Calculations on I-4 Ni3P(110) grown on Pm-3m BaZrO3(100) with r2SCAN+rVV10 yield a minimum distance across the interface d_min of 2.03 Å and an interfacial dipole of 1.66 eV.
With MACE-MPA-0 (machine-learned potential), we obtain for copper manganese sulfide (CuMnS2) (P6_3/mmc, no. 194) a V/N of 16.7 Å3/atom.
Calculations on Mn7F16 (P-1) with r2SCAN+U yield a maximum atomic magnetic moment μ_max of 4.26 μB, a saturation magnetic polarisation J_s of 0.88 T and an energy change from FM to the most stable non-FM ordering of -5 meV per magnetic atom.
Calculations on Hf2ZrTi2S10 (C2/m) with SevenNet-0+D3(BJ) (machine-learned potential) yield a formation enthalpy of -1.55 eV per atom.
With BEEF-vdW, we obtain for silicon-site arsenic (As_{Si}) (site 2 of 2) in calcium palladium silicide (CaPd3Si2) (Imm2, no. 44) (on 1 of 12 sublattice sites) (remark: doubtful: it includes the strain energy of another functional's geometry) a substitutional energy of 0.42 eV.
With MACE-MPA-0 (machine-learned potential), we obtain for intermetallic SrMg2Ag3 (P6/mmm, no. 191) a B_0 of 40 GPa.
Calculations on potassium americium tungsten oxide (KAmW4O12) (P4/mmm, no. 123) with r2SCAN+U yield a net magnetization of 0.00 μ_B/atom.
With r2SCAN+rVV10, we obtain for Sn6Se5S (C2/m) (remark: has imaginary modes; without LO-TO splitting) a top zone-centre optical mode of 160 cm⁻¹.
With r2SCAN, we obtain for La2SnO5 (Pnma) a net magnetization of 0.00 μ_B/atom.
With r2SCAN, we obtain for intermetallic CuAgZnGa (F-43m, no. 216) an average Bader volume per Cu atom of 13.6 Å3, an average Bader volume per Ag atom of 17.1 Å3, an average Bader volume per Zn atom of 12.7 Å3 and an average Bader volume per Ga atom of 14.5 Å3.
Calculations on lithium titanium technetium oxide (Li4TiTcO6) (C2, no. 5) with r2SCAN yield a valence-band separation E_v1 − E_v2 within the VBM spin channel of 0.02 eV.
With r2SCAN, we obtain for Cu2SiTe2Se (Cmc2_1, no. 36) (calculated at 300 K) a phonon frequency below which 50% of the heat is carried of 32 cm⁻¹ and a phonon frequency below which 90% of the heat is carried of 70 cm⁻¹.
Calculations on PbZrP2O8 (P-3m1, no. 164) (cell parameters taken from BaZrP2O8) with HSE06 yield a mean NN distance of 1.694 Å and an average of the 12 shortest interatomic distances from the Pb site of 3.018 Å.
Calculations on PtSeTe on PtSTe with r2SCAN+rVV10 with HSE06 band edges (remark: this method failed a lab check: barrier for holes) yield a VBO (PtSTe relative to PtSeTe) of -0.149 eV.
With r2SCAN+U, we obtain for SrMoSbO6 (P-31c, no. 163) a highest lattice vibrational frequency of 704 cm⁻¹, a highest Γ-point LO phonon wavenumber of 695 cm⁻¹, a DOS-weighted average phonon frequency ω_av of 357 cm⁻¹, a Debye temperature θ_D from the average phonon frequency of 685 K, a largest phonon band gap of 23 cm⁻¹ and a zero-point energy of 66.4 meV atom⁻¹.
Calculations on a neutral Cr vacancy in HgCrO4 (Cmcm) (Cr-rich) with r2SCAN yield a change in net magnetisation of 0.0 μB.